HSE06 gives BaBi6O4(PO4)4 (P-1) a conventional cell volume of 443.0 Å³ and a number of atoms in the cell of 31. PBE predicts that β-WP2 has a conventional cell volume (Z = 4) of 178.9 Å³ and a volume per atom of 14.91 Å³. rev-vdW-DF2 gives ClI (P21/c) a conventional cell volume (8 atoms) of 276.4 Å³. r2SCAN gives Li4La3Ag4As6 (Cm) a conventional cell volume of 710.3 Å³, a number of formula units Z of 2 and a volume per atom of 20.89 Å³. LDA predicts that Li3NbS3Se (R3m) has a conventional cell volume (hexagonal axes) of 631.9 Å³ and a number of formula units Z of 3. PBE gives In4GaP5 (Cm) a conventional cell volume of 506.7 Å³ and a number of formula units Z of 2. PBEsol predicts that SrBaPb2S6 (I-42m) has a conventional cell volume (20 atoms) of 555.9 Å³. r2SCAN predicts that Na2PdO2 (Cmc21) has a conventional cell volume of 257.7 Å³ and a number of formula units Z of 4. r2SCAN gives LiYCu2P2 (P-3m1) a conventional cell volume of 89.82 Å³, a number of atoms in the cell of 6 and a volume per atom of 14.97 Å³. r2SCAN+SOC predicts that Ta2Nb3Ti2 (R-3m) has a conventional cell volume (hexagonal axes, 21 atoms) of 371.1 Å³. MS2 gives Zr5Pb3 (P63/mcm) a conventional cell volume (16 atoms) of 370.7 Å³ and a volume per atom of 23.17 Å³. r2SCAN gives Tb4CoCd (F-43m) a conventional cell volume of 2404 Å³ and a number of atoms in the cell of 96. r2SCAN predicts that SrSn3O2F10 (C2/m) has a conventional cell volume (32 atoms) of 459.8 Å³. r2SCAN+rVV10 predicts that RbAu4Sb4 (P42/nmc) has a conventional cell volume (18 atoms) of 464.2 Å³. r2SCAN gives Be3As2 (P42/nmc) a conventional cell volume of 148.1 Å³ and a number of formula units Z of 2. PET-OMAD-S (machine-learned potential) gives CuAgHgSiTe4 (I-4) a conventional cell volume of 465.3 Å³ and a number of atoms in the cell of 16.